First-principles data

According to DFT-PBE, Mo3Co3B (space group Fd-3m) has a cell volume of 1376 Å³ and a number of formula units Z of 16.

At the MACE-MPA-0 (machine-learned potential) level, Al4 Co2 Fe1 (space group No. 107) shows a cell volume of 184.1 Å³ and a number of atoms in the cell of 14.

According to PET-OMat-S+D3(BJ) (machine-learned potential), 2H-MoSSe has a cell volume of 111.0 Å³, a number of atoms in the cell of 6 and a volume per atom of 18.50 Å³.

According to SevenNet-0 (machine-learned potential), Se1 Te5 Zn6 (space group No. 12) has a cell volume of 557.7 Å³, a number of formula units Z of 2 and a volume per atom of 23.24 Å³.

At the optB88-vdW level, TbB4 (space group P4/mbm) shows a cell volume of 204.0 Å³ and a number of atoms in the cell of 20.

At the MACE-MPA-0 (machine-learned potential) level, Au3 Ba2 Ga1 (space group No. 25) shows a cell volume of 176.3 Å³ and a number of atoms in the cell of 6.

At the DFT-r2SCAN level, Ga2AlPN2 (space group P3m1) shows a cell volume of 83.92 Å³ and a number of atoms in the cell of 6.

According to r2SCAN+U, CuO (space group C2/c) has a cell volume of 636.8 Å³ and a number of formula units Z of 32.

According to DFT-r2SCAN, Pt2 Zr1 (space group No. 139) has a cell volume (6 atoms) of 104.9 Å³.

According to DFT-r2SCAN, Br2 Cl4 Cs2 Po1 (space group No. 139) has a cell volume of 636.4 Å³ and a number of atoms in the cell of 18.

According to MACE-MPA-0 (machine-learned potential), PbSnSb2 (space group P-6m2) has a cell volume (Z = 1) of 153.0 Å³.

At the DFT-HSE06 level, B4 Cr1 Nb4 Os1 (space group No. 83) shows a cell volume (Z = 1) of 114.8 Å³.

At the r2SCAN+rVV10 level, Ga2 Rh3 Y1 (space group No. 74) shows a cell volume of 398.9 Å³ and a number of formula units Z of 4.

According to r2SCAN+rVV10, Ca1 O2 (space group No. 139) has a cell volume (Z = 2) of 70.68 Å³ and a volume per atom of 11.78 Å³.

At the PET-OMat-S+D3(BJ) (machine-learned potential) level, 1T-SnSe<sub>2</sub> shows a cell volume of 77.16 Å³ and a number of atoms in the cell of 3.

According to PET-OMat-S (machine-learned potential), Ga5 La3 Pd1 (space group No. 189) has a cell volume (Z = 1) of 206.4 Å³ and a volume per atom of 22.93 Å³.

At the DFT-r2SCAN level, Co3 Th1 (space group No. 194) shows a cell volume (Z = 2) of 122.7 Å³.

At the DFT (LDA) level, ZnGa2GeN4 (space group Pmm2) shows a cell volume (8 atoms) of 89.39 Å³ and a volume per atom of 11.17 Å³.

According to DFT-PBEsol, S3 Sn1 Sr1 (space group No. 62) has a cell volume of 443.7 Å³ and a number of atoms in the cell of 20.

At the DFT-PBEsol level, Ag1 Co1 Cu1 W1 (space group No. 216) shows a cell volume (Z = 4) of 215.8 Å³ and a volume per atom of 13.49 Å³.

At the DFT-r2SCAN level, B1 O4 Ta1 (space group No. 88) shows a cell volume of 195.1 Å³ and a number of formula units Z of 4.

According to HSEsol, Mg4 S3 Se2 Zn1 (space group No. 160) has a cell volume (hexagonal axes) of 690.7 Å³ and a number of formula units Z of 3.

According to DFT-PBEsol, Nb5 Ta2 (space group No. 166) has a cell volume (hexagonal axes, 21 atoms) of 368.7 Å³.

At the DFT-r2SCAN level, C1 Rh3 Sc1 (space group No. 221) shows a cell volume of 67.38 Å³ and a number of atoms in the cell of 5.

At the MACE-MPA-0 (machine-learned potential) level, Cd1 O4 Rb2 Zr1 (space group No. 82) shows a cell volume of 339.4 Å³, a number of atoms in the cell of 16 and a volume per atom of 21.21 Å³.

According to DFT-r2SCAN, kappa-Al<sub>2</sub>O<sub>3</sub> has a cell volume (40 atoms) of 358.6 Å³.

At the r2SCAN+rVV10 level, Ba1 Na2 P2 Rb2 (space group No. 166) shows a cell volume (hexagonal axes, Z = 3) of 701.2 Å³.

According to DFT-PBEsol, Ta3CrC4 (space group Pm-3m) has a cell volume of 84.16 Å³ and a number of atoms in the cell of 8.

According to DFT-PBEsol, Sc3Ni4Zn2 (space group C2/m) has a cell volume (18 atoms) of 258.1 Å³.

According to DFT-HSE06, TlF3 (space group Fm-3m) has a cell volume (16 atoms) of 168.3 Å³ and a volume per atom of 10.52 Å³.

At the DFT-r2SCAN level, Al1 Mo1 (space group No. 129) shows a cell volume (Z = 2) of 60.97 Å³.

According to TM, B6 Ga1 Hf2 (space group No. 191) has a cell volume of 85.88 Å³ and a number of atoms in the cell of 9.